* Ge-Te-Sb glass (38 at.% Te and 16 at.% Sb, balance Ge): r2SCAN with HSE06's shift (remark: a learned potential made the glass) refractive index at 1550 nm 5.114
* ZnNiAlO4 (C2/c): r2SCAN+U shifted to the HSE06 gap computed onset above band gap 0.27 eV, onset of direct absorption at 10 per μm 2.28 eV, direct absorption at 589 nm 0.00 per μm, efficiency of an ideal solar cell 0.5 μm thick by direct absorption 16.1 %
* Cd1 Se4 Zn3 (P-43m, no. 215), Zn 2p XPS peak, reference: zinc, in space group 194: DFT (r2SCAN) binding energy from the valence band top 1021.17 eV, binding energy shift -0.63 eV, initial state part of the shift -1.77 eV, screening part of the shift 1.14 eV
* B2 Ir3 Y1 (0001) (P6/mmm, no. 191), terminated by a half layer of YB2, with 3 Ir beneath: DFT (r2SCAN) work function 3.19 eV
* K1 Li1 Pb1 S2 (C2/m, no. 12): r2SCAN+rVV10 electrons per atom (filled shells, K 3p) 6.0, band centre from the valence band top (filled shells, K 3p) -13.31 eV, electrons per atom (filled shells, Pb 6s) 1.8, band centre from the valence band top (filled shells, Pb 6s) -6.83 eV, electrons per atom (filled shells, Pb 6p) 1.7, electrons per atom (filled shells, S 3p) 5.0
* Cr1 Ge2 Li1 O6 (P21/c, no. 14): BEEF-vdW formation energy -1.82 eV/atom
* Sr1 Zn4 (I4/mmm, no. 139): DFT (r2SCAN) absorption of a small sphere in water (400 to 700 nm) 23 μm²/μm³, absorption of a small sphere in water (700 to 1350 nm) 3.8 μm²/μm³
* tetragonal Ba2ZrO4(001) deposited on orthorhombic Sb2Se3(101): r2SCAN+rVV10 work of separation 0.271 J/m², shortest distance across 2.98 Å, interface dipole -0.892 eV
* Ba2 Se2 Si1 Te2 (P21/m, no. 11): r2SCAN+rVV10 elastic constant (C46) -2.1 GPa
* face-centered cubic Pb(110) deposited on tetragonal Zr2Si(211): r2SCAN+rVV10 work of separation 1.93 J/m², shortest distance across 2.83 Å, contact potential -0.162 eV
* Au1 Na2 O2 Rb1 (Pnnm, no. 58), at 300 K: DFT (r2SCAN) lattice thermal conductivity 2.0 W/(m K), isotopically pure lattice thermal conductivity 2.0 W/(m K), lattice thermal conductivity in 100 nm grains 1.5 W/(m K), lattice thermal diffusivity 0.99 mm²/s, isochoric heat capacity 1.97 MJ/(m³ K), heat capacity weighted anharmonic linewidth percent of frequency 3.8
* Hf1 In3 Mg2 (Cmmm, no. 65): DFT (r2SCAN) field gradient Vzz (Mg) -0.63 ×10²¹ V/m², field gradient's asymmetry (Mg) 0.72, quadrupole coupling size (Mg) 3.04 MHz, highest NQR line (Mg) 0.842 MHz, field gradient Vzz (Hf) -6.26 ×10²¹ V/m², field gradient's asymmetry (Hf) 0.18
* cubic pyrochlore calcium pyrotantalate: derived from the RPA on formation and cohesion (on r2SCAN's orbitals) formation energy per O atom by the RPA -5.12 eV
* Ag5 At1 F4 (C2/m, no. 12): DFT (r2SCAN) volume 17.0 Å³/atom
* Ga3 Si2 Y2 (C2/m, no. 12): DFT (r2SCAN) electrons per atom (filled shells, Y 4d) 2.3, band centre from the Fermi level (filled shells, Y 4d) -2.59 eV, electrons per atom (filled shells, Ga 4s) 1.1, band centre from the Fermi level (filled shells, Ga 4s) -6.16 eV, electrons per atom (filled shells, Ga 4p) 2.0, band centre from the Fermi level (filled shells, Ga 4p) -3.63 eV
* Bi6 Cl3 F1 O7 (Pnma, no. 62): r2SCAN shifted to the HSE06 gap onset of direct absorption at 1 per μm 4.25 eV, computed onset above band gap 0.33 eV, onset of direct absorption at 10 per μm 4.69 eV, direct absorption at 589 nm 0.00 per μm, efficiency of an ideal solar cell 0.5 μm thick by direct absorption 0.0 %